DFT results

| formula | space group | system | functional | theoretical band gap [eV] | observed |
|---|---|---|---|---|---|
| 4H-ZnS | P63mc | +6.75% shear strain between [1-100] and [11-20] | B3PW91 | 3.5 | unstrained ZnS (4H, P63mc): band gap 3.85 eV |
| Co6Ag | C2/m, monoclinic | - | SOGGA11 | 0.0 | - |